Calculated properties

band alignment in G0W0 (on r2SCAN's bands) gives Bi4O4Se3(010) (Amm2, No. 38) (remark: a learned potential puts a cut that couldn't be used 0.09 J/m² lower) an EA (G0W0, most stable surface) of 3.46 eV.